Computed values

formula; symmetry; system; theory; median free path (heat carriers) [nm]; median speed (heat carriers) [km/s]; median lifetime (heat carriers) [ps]
SrFe2(P2O7)2; P-1; absolute temperature 600 K; r2SCAN+U; 2.8; 2.8; 1.1
leningradite PbCu3V2O8Cl2; -; absolute temperature 300 K; r²SCAN; 4.5; 1.7; 2.9
CdP2 (cadmium diphosphide); I4_122; absolute temperature 600 K; r²SCAN; 42; 2.4; 15
NaBC4O8 (NaBOB); Cmcm; absolute temperature 300 K; r²SCAN; 8.1; 2.4; 3.0
Mg2VF6; P42/mnm; at 600 K; r2SCAN+U; 10; 3.4; 2.6
Ca2CdTeO6; P21/c; at 300 K; r²SCAN; 18; 3.0; 4.9
Ca2PtRhO6; C2/m; absolute temperature 600 K; r²SCAN; 15; 3.2; 4.8
MgBe2S3; Cc; at 600 K; r²SCAN; 46; 4.0; 9.4
BaGa2Te4; P4/nbm; absolute temperature 600 K; r2SCAN+rVV10; 19; 1.5; 11
LaY7O12; I2_12_12_1; absolute temperature 600 K; r²SCAN; 56; 3.2; 14
Ba3ScRhO6; R-3c; absolute temperature 300 K; r²SCAN; 30; 2.7; 11
EuAl2S4 (europium thioaluminate); Cccm; absolute temperature 600 K; r²SCAN; 7.2; 2.6; 2.4
Fe6O7F5; C2; absolute temperature 300 K; r2SCAN+U; 24; 3.5; 6.2
HoSI; Pmmn; at 600 K; r2SCAN+rVV10; 4.6; 1.6; 3.3
YAB (YAl3(BO3)4); R32; at 600 K; r²SCAN; 6.7; 3.5; 1.9
NaNbSeS; P6_3mc; absolute temperature 300 K; r²SCAN; 31; 2.7; 11